DFT results

According to r²SCAN+rVV10, C17H15BrO2S (P-1) has a first-neighbor distance r(C–H) of 1.08 Å, a first-neighbor distance r(C–O) of 1.36 Å, a C–C nearest-neighbor distance of 1.38 Å, a first-neighbor distance r(O–S) of 1.49 Å and a first-neighbor distance r(C–Br) of 1.91 Å.